crystal, space group, case, method, remark, computed Eg [eV]
WSiGe, P3212, -, DFT (r2SCAN), doubtful: the gap is so narrow that the bands may be crossed or inverted, 0.02
Na4PaHf3S8, R-3m, -, hybrid DFT (HSE06), -, 0.00
MgV4AlC2, P-6m2, -, DFT (LDA), -, 0.00
NaCN, Cc, at 0.5 GPa, HISS, -, 7.53